With r2SCAN meta-GGA, we obtain for Zn8TeSe7 in #216 a conduction-band Fröhlich electron–phonon coupling constant of 0.364, an e⁻ polaron binding energy of 11 meV, an effective mass of the electron polaron of 0.13 m_e, a hole Fröhlich coupling constant of 0.795, a hole-polaron binding energy Eb of 24 meV and an effective mass of the hole polaron of 0.77 m_e.
With DFT (PBEsol), we obtain for shirokshinite (KNaMg2Si4O10F2) (-1.5% uniaxial strain along [100]) (remark: without LO-TO splitting) an ω_max(Γ) of 1122 1/cm.
Calculations on YAgTeSe in #4 with r2SCAN+rVV10 yield a Pugh's ratio B/G of 2.11, a longitudinal sound velocity of 3.76 km s⁻¹, a shear wave velocity of 2.02 km s⁻¹, an average sound velocity of 2.26 km s⁻¹, a T_Debye of 225 K and a minimum lattice contribution to the thermal conductivity of 0.49 W/m·K.
With r2SCAN meta-GGA, we obtain for the (10-11) facet of Fe3Al13 in #161 (Al termination above FeAl3 and, on the other side, 3 Al termination above Fe) a mean surface energy γ of 1.39 J m-2 and a directionally averaged mean tensile surface stress f of 2.3 N/m.
With r2SCAN+SOC, we obtain for Li2AuAs in #194 an enthalpy of formation of -0.63 eV per atom.
With r2SCAN+U, we obtain for Fe3NbV2(PO4)6 in R3 an electron band mass of 9.20 m_e.
Calculations on ZrNi2Al3 in #191 with r2SCAN meta-GGA yield a DOS at the Fermi level of 0.39 per eV per atom.
Calculations on Li8TiO6 in P63cm with r2SCAN meta-GGA yield an electron band mass of 13.00 m_e.
With DFT (PBEsol), we obtain for KBO2 in C2/m a ρ_calc of 2.664 g/cm³, a mean nearest-neighbour distance of 1.793 angstrom, a lattice parameter a of 10.50 angstrom, a length of lattice vector b of 3.996 angstrom, a c of 5.523 angstrom and an angle between the a and c axes of the conventional cell of 118.2 degrees. Measurements on KBO2 (R-3c) find a density of 2.3 g/cm³ (298 K).
With r2SCAN with spin–orbit coupling, we obtain for B2 barium selenide a VB spin splitting of 0.00 meV, a valence-band linear Rashba/Dresselhaus spin-splitting coefficient of 0.00 eV Å, a conduction-band spin splitting of 0.00 meV and a spin-splitting strength α in the conduction band of 0.00 eV Å.
Calculations on the (110) facet of Zn4OS3 in #215 (Zn2OS termination above Zn, from the bulk band edges) with HSE06 hybrid DFT yield a surface ionisation energy of 6.27 eV.
Calculations on the 99Ru nuclear gamma resonance (NGR) spectrum of WRu3 in #187 with r2SCAN meta-GGA yield a mean IS (vs. metallic Ru) of 0.01 mm/s.
Calculations on Nd3TaO7 in #20 (at 600 K) with r2SCAN meta-GGA yield a lattice component of thermal conductivity (κl) of 1.9 W/m·K, an isotopically pure κph of 1.9 W/m·K, a κL at 100 nm grain size of 1.6 W/m·K, a thermal diffusivity of the lattice of 0.70 mm²/s, a volumetric heat capacity at constant volume of 2.65 MJ/(m³ K) and a Cv-weighted anharmonic phonon linewidth as % of frequency of 7.2.
With HSE06 hybrid DFT, we obtain for RuIrNi3Al5 in P-1 (P-1 order with 33% unlike pairs) an electronic density of states near the Fermi level (within about 0.4 eV) of 0.357 states/eV per atom.
With r2SCAN+rVV10, we obtain for Al (111) grown on NiPS3 (001) (remark: this method failed a lab check: work of separation) a work of separation per unit area of 0.343 J m-2.
Calculations on the (011) facet of C6H3B3F9K3 in #2 (F termination above F, half a plane of K, BF, H and F) with r2SCAN+rVV10 yield an azimuthally averaged tensile surface stress of 0.2 N/m.